## ZnAu$_3$ [Pm-3m]
PBEsol results
elastic constant C44: 30.88 GPa
Poisson's ratio (Hill average): 0.435
longitudinal speed of sound in a polycrystal: 3.351 km/s
transverse speed of sound in a polycrystal: 1.139 km/s
elastic Debye temperature: 152.2 K